First-principles data

compound  symmetry  theory  remark  result
CsPd4PTe2  P4/mmm  DFT-r2SCAN  -  unit-cell volume 190.4 Å³; number of formula units Z 1
CaCl2  Fm-3m  PBE+D3  -  volume of the conventional unit cell 303.1 Å³; number of formula units Z 4; volume per atom 25.25 Å³
Ge2Si5  Imma  PET-OMat-S (machine-learned potential)  -  unit-cell volume (28 atoms) 595.5 Å³
Ta2FeCoNi4  Cmmm  DFT-HSE06  doubtful: the cell isn't fully relaxed  conventional cell volume 204.1 Å³; number of formula units Z 2
ordered Ta0.75Nb0.25C  Pm-3m  DFT-PBE  -  unit-cell volume 89.37 Å³; number of atoms in the cell 8
NiAgZnBi2  P4/nmm  r²SCAN+rVV10  -  unit cell volume 202.3 Å³; number of atoms in the cell 10
SrLuGaO4  I4mm  MACE-MPA-0 (machine-learned potential)  -  unit cell volume (14 atoms) 176.4 Å³; volume per atom 12.60 Å³
Si clathrate VIII  -  GFN1-xTB (tight binding)  -  unit-cell volume (46 atoms) 1112 Å³
SrNbO3  I4/mcm  DFT-r2SCAN  -  unit-cell volume (Z = 4) 262.0 Å³; volume per atom 13.10 Å³
MgZrPdAg  F-43m  r²SCAN+SOC  -  unit cell volume 289.9 Å³; number of atoms in the cell 16
GdAu4C4  P42/nnm  PBE+U  -  conventional cell volume 347.6 Å³; number of formula units Z 2; volume per atom 19.31 Å³
Zr2AuH2  I4/mmm  DFT-r2SCAN  -  unit cell volume (Z = 2) 134.8 Å³; volume per atom 13.48 Å³
MnZnTiO4  Imma  rigid-ion Morse (force field)  -  unit cell volume 316.3 Å³; number of formula units Z 4
LiCu2P  P63/mmc  rev-vdW-DF2  -  cell volume V (8 atoms) 103.0 Å³
LaCuTeS  P21/c  DFT-r2SCAN  -  volume of the conventional unit cell (Z = 4) 380.0 Å³
Al2Zr2TeSe  P4mm  DFT (LDA)  -  cell volume V (6 atoms) 124.9 Å³; volume per atom 20.82 Å³
K2TaNbO6  Fm-3m  DFT (LDA)  -  unit cell volume 491.0 Å³; number of formula units Z 4
Cu2BeSiS3Se  Cm  DFT-r2SCAN  -  cell volume (16 atoms) 277.0 Å³
PbSi7  Amm2  PET-OMat-S (machine-learned potential)  -  unit cell volume 360.8 Å³; number of formula units Z 2; volume per atom 22.55 Å³
ordered Si0.5Ge0.5  Pmm2  DFT-PBEsol  -  volume of the unit cell (8 atoms) 171.6 Å³; volume per atom 21.44 Å³
SnWS3Se  P3m1  rev-vdW-DF2  -  unit cell volume 128.5 Å³; number of atoms in the cell 6
TiB2  R-3m  DFT-PBE  -  conventional cell volume (hexagonal axes, 18 atoms) 168.5 Å³
Bi2Sb2Se3STe2  Cm  DFT (LDA)  -  cell volume (40 atoms) 1106 Å³; volume per atom 27.65 Å³
K4(O2)F2  C2/m  r²SCAN+rVV10  -  volume of the conventional unit cell 290.4 Å³; number of atoms in the cell 16
ZrCu2Ga  P63/mmc  MACE-MPA-0 (machine-learned potential)  -  cell volume 124.5 Å³; number of atoms in the cell 8
Te2BrCl  C2/m  r²SCAN+rVV10  -  cell volume V 505.1 Å³; number of formula units Z 4
In3GaAs4  P-4m2  BEEF-vdW  -  unit cell volume 229.5 Å³; number of formula units Z 1; volume per atom 28.69 Å³
TlReOCl4  C2/m  r²SCAN+rVV10  -  unit cell volume (14 atoms) 316.7 Å³; volume per atom 22.62 Å³
BaAg2AlTe4  I-42m  PET-MAD-S 1.6 (machine-learned potential)  -  cell volume V 509.9 Å³; number of formula units Z 2
MoNi14Ge  P4/mmm  DFT-r2SCAN  -  unit cell volume (Z = 1) 174.9 Å³
Zn2Si2AsP3  C2  r²SCAN+rVV10  -  unit cell volume 309.3 Å³; number of formula units Z 2
Mn2PCl  R3m  DFT-PBE  -  unit cell volume (hexagonal axes, Z = 3) 214.8 Å³; volume per atom 17.90 Å³